First-principles data

[HSE06] MgCd3Te4 (Amm2), (010) surface, ending in Cd2Te2 over MgCdTe2, from the bulk band edges: E_vac − E_CBM = 4.0 eV
[r2SCAN+rVV10 with HSE06 band edges] C20H14N2O8 (P-1), N vacancy (remark: further charges may be stable): unpaired electron number in the q = 0 state = 1
[r2SCAN] Sr2SnGe (Amm2): stiffness matrix element C11 = 73.3 GPa, stiffness matrix element C12 = 23.1 GPa, stiffness matrix element C13 = 20.9 GPa, stiffness matrix element C22 = 76.8 GPa, stiffness matrix element C23 = 20.6 GPa, stiffness matrix element C33 = 71.5 GPa
[r2SCAN] GdV6Sn6 (P6/mmm): plasma frequency ωp = 2.50 eV, √⟨v_F²⟩ = 3.17 ×10⁵ m/s, product of electrical resistivity ρ and carrier mean free path λ = 26.9 ×10⁻¹⁶ Ω m², lowest free-carrier plasma energy = 2.28 eV, highest plasma frequency ωp in any direction = 2.60 eV, resistivity × MFP along the best axis = 23.7 ×10⁻¹⁶ Ω m²
[r2SCAN+rVV10] arsenic selenide (As2Se3) (P21/m): calculated monolayer band gap = 1.02 eV, calculated minimum vertical band gap of the free-standing layer = 1.06 eV
[r2SCAN] BaZn2AlSn (I4mm): V/N = 24 Å³ per atom
[r2SCAN] CeYPt2 (Amm2): electric field gradient Vzz at Y = 1.19 ×10²¹ V/m²
[r2SCAN+rVV10] MnRhSb6 (C2/m): G-modulus = 44.5 GPa, E = 109 GPa, ν = 0.23, density ρ = 7.19 g/cm3, hydrostatic bulk modulus = 67.2 GPa, universal anisotropy = 0.19
[r2SCAN+rVV10] LiTi3S6 (P-3m1): bare intraband plasma frequency ħω_p = 2.37 eV, smallest eigenvalue of the unscreened plasma frequency tensor = 0.56 eV, lowest plasmon energy ħω_pl = 0.66 eV, transparency bandwidth above the plasmon resonance = 0.00 eV, solar absorptance at zero transmittance = 65 %, fraction of daylight transmitted by a 10-nm-thick film = 42 %
[MACE-MPA-0 (machine-learned potential)] In4Al2P3Sb3 (P3m1): min. optical phonon freq. at Γ (imag. as negative) = 25.84 cm⁻¹
[HSE06 + SOC] Ga0.5625In0.4375As/Ga0.6875In0.3125As grown on In0.375Ga0.625As(110): conduction band step from Ga0.5625In0.4375As to Ga0.6875In0.3125As = -0.00670 eV, valence band step from Ga0.6875In0.3125As to Ga0.5625In0.4375As = 0.00665 eV, calculated energy gap of Ga0.5625In0.4375As = 0.731 eV, calculated energy gap of Ga0.6875In0.3125As = 0.731 eV
[PBEsol] Rb4NaInLi2Te4 (I-42m): min. optical phonon freq. at Γ (imag. as negative) = 15.85 cm⁻¹
[r2SCAN + SOC] RbEuIrH6 (F-43m): local orbital moment on Eu for spin quantisation along the a axis = -0.018 Bohr magnetons, local orbital moment on Ir for spin quantisation along the a axis = 0.004 Bohr magnetons
[r2SCAN+rVV10] Pd5Te4 (P-3m1): E_f = -0.3 eV per atom
[r2SCAN + SOC] TiSn2O4 (P42/mbc), p-type carriers (remark: The undoped crystal's own electrons and holes change the coefficient by 10 μV/K or more up to 10¹⁸ per cm³ at 900 K, and the second set's often at heavier doping and lower temperature too. Those values hang on the gap, and on giving electrons and holes the same relaxation time. r2SCAN usually makes a gap too narrow): S (600 K, doping 1e+18 cm⁻³) = 694 μV/K, S (600 K, doping 1e+19 cm⁻³) = 495 μV/K, S (600 K, doping 1e+20 cm⁻³) = 299 μV/K, S (600 K, doping 1e+21 cm⁻³) = 120 μV/K
[r2SCAN] NaSr3NbO6 (R-3c): stiffness matrix element C11 = 176 GPa, stiffness matrix element C12 = 75.9 GPa, stiffness matrix element C13 = 52.9 GPa, stiffness matrix element C33 = 195 GPa, stiffness matrix element C44 = 57.8 GPa, stiffness matrix element C14 = 0.2 GPa
[r2SCAN] ordered Mg0.25Zn0.75S0.5Se0.5 (R3m), +1% uniaxial strain along [0001], other dimensions held: average nearest-neighbour interatomic distance = 2.411 Å, min. S–1NN distance = 2.344 Å, largest S–ligand distance in the first coordination shell = 2.469 Å
[r2SCAN+rVV10] Tl8PbSnTe6 (I4/m): V/N = 32 Å³ per atom
[PBEsol] gallium(III) phosphide (GaP) (P42/mnm): Γ-point frequency of the computational cell's topmost phonon branch = 394.8 cm⁻¹
[r2SCAN] LaRuRh2Ga4 (R-3m): interband contribution to ε2 at 0.5 eV = 33, interband contribution to ε2 at 0.75 eV = 28, interband contribution to ε2 at 1 eV = 27, interband contribution to ε2 at 1.25 eV = 25, interband contribution to ε2 at 1.5 eV = 23, interband contribution to ε2 at 2 eV = 14
[r2SCAN] Fe7Al12 (P-1): density ρ = 4.61 g/cm3
[HSE06] Ba2Cu2FeF12 (P-1): calculated Eg^dir = 0.75 eV
[a dielectric-dependent hybrid + SOC] SrHfO3/LaY0.5Al0.5O3 grown on LaY0.5Al0.5O3(001) (remark: this method failed a lab check: barrier for electrons): conduction band step from SrHfO3 to LaY0.5Al0.5O3 = 0.747 eV
[r2SCAN+U] ordered Ga0.5Al0.5CrO3 (R3): spontaneous polarisation = 99.0 μC/cm², upper limit of the energy barrier to polarisation reversal = 163 meV atom⁻¹, upper limit on the intrinsic ferroelectric switching field Esw = 43.2 MV/cm, energy difference ΔE (non-polar reference minus polar structure) = 163 meV atom⁻¹